DFT results

When Ni2IrB (Cmcm) is calculated with r2SCAN meta-GGA, the field gradient Vzz (Ni) is -1.71 ×10²¹ V/m², the field gradient's asymmetry (Ni) is 0.51, the quadrupole coupling size (Ni) is 6.71 MHz, the highest NQR line (Ni) is 3.50 MHz, the field gradient Vzz (B) is 0.53 ×10²¹ V/m² and the field gradient's asymmetry (B) is 0.67.
When NbRu2Ir (P4/mmm) is calculated with r2SCAN meta-GGA, the field gradient Vzz (Nb) is 1.02 ×10²¹ V/m², the field gradient's asymmetry (Nb) is 0.00, the quadrupole coupling size (Nb) is 7.93 MHz and the highest NQR line (Nb) is 1.32 MHz.
We ran r²SCAN+rVV10 on C9H10N4O2S (P-1) and found that its field gradient Vzz (S) is 20.9 ×10²¹ V/m², its field gradient's asymmetry (S) is 0.61, its quadrupole coupling size (S) is 35.1 MHz and its highest NQR line (S) is 18.6 MHz.
When VNiPt4 (Cmmm) is calculated with r2SCAN meta-GGA, the field gradient Vzz (V) is -1.01 ×10²¹ V/m², the field gradient's asymmetry (V) is 0.47, the quadrupole coupling size (V) is 1.27 MHz, the highest NQR line (V) is 0.266 MHz and the field gradient Vzz (Ni) is 2.26 ×10²¹ V/m².
When ZnSnGe2O6 (C2/c) is calculated with r2SCAN meta-GGA, the field gradient Vzz (Ge) is -6.38 ×10²¹ V/m², the field gradient's asymmetry (Ge) is 0.77, the quadrupole coupling size (Ge) is 30.3 MHz and the highest NQR line (Ge) is 4.79 MHz.
We ran r2SCAN meta-GGA on Sr19Ca (P4/mmm) and found that its field gradient Vzz (Ca) is 0.16 ×10²¹ V/m², its field gradient's asymmetry (Ca) is 0.00, its quadrupole coupling size (Ca) is 0.153 MHz and its highest NQR line (Ca) is 0.033 MHz.
When Eu3TaAs3O (Pnma) is calculated with r²SCAN+rVV10, the field gradient Vzz (Ta) is -14.4 ×10²¹ V/m², the field gradient's asymmetry (Ta) is 0.84, the quadrupole coupling size (Ta) is 1102 MHz, the highest NQR line (Ta) is 218 MHz, the field gradient Vzz (O) is -0.18 ×10²¹ V/m² and the field gradient's asymmetry (O) is 0.86.
When LaCeBr6 (Amm2) is calculated with r²SCAN+rVV10, the field gradient Vzz (La) is -6.30 ×10²¹ V/m², the field gradient's asymmetry (La) is 0.52, the quadrupole coupling size (La) is 31.4 MHz and the highest NQR line (La) is 6.53 MHz.